amorphous HfO2 covered by crystalline Ir3Sc, with 2 interfacial O atoms per nm² | r²SCAN with HSE06 band edges (remark: a learned potential made the glass; doubtful) | hole barrier 3.423 eV
epitaxial Sr0.25Ba0.75O/Si(001), with 6 added O atoms | r²SCAN with dielectric-dependent hybrid r²SCAN band edges (remark: this method failed its lab check) | hole barrier 1.44 eV | photoemission threshold 3.06 eV
amorphous HfO2 covered by HfTi | r²SCAN with HSE06 band edges (remark: a learned potential made the glass; doubtful) | hole barrier 4.305 eV
crystalline HfTiN2 on amorphous HfO2 with 4.5 O/nm² between them | r²SCAN with HSE06 band edges (remark: a learned potential made the glass; doubtful) | hole barrier 3.577 eV
monolayer BiOCl/Ga(010) | r²SCAN+rVV10 with HSE06 band edges (remark: this method failed a lab check: a barrier's change between two contacts, against spectra) | hole barrier 3.759 eV
Sb3Pt on amorphous HfO2 | r²SCAN with HSE06 band edges (remark: a learned potential made the glass; doubtful) | hole barrier 3.07 eV
amorphous Ta0.6Pr0.4O2.1/4H-SiC | r²SCAN with hybrid band edges (remark: a learned potential made the glass; 4f levels left out) | hole barrier 2.444 eV
amorphous SiO2/GaN(000-1) | r²SCAN with dielectric-dependent hybrid r²SCAN band edges (remark: a learned potential made the glass; this method missed its lab check) | hole barrier 3.40 eV | photoemission threshold 6.26 eV; vs lab value: the interface of GaN with SiO2: valence band offset = 3.2 eV (GaN's edge is the higher, PEALD SiO2, XPS)